DFT results

r2SCAN gives HfNbCAs [P63mc] a states at Fermi level with spin-orbit coupling of 0.15 per eV per atom.

r2SCAN+U predicts that Bi2Fe2O7 [Fd-3m] has a states at Fermi level with spin-orbit coupling of 0.40 per eV per atom.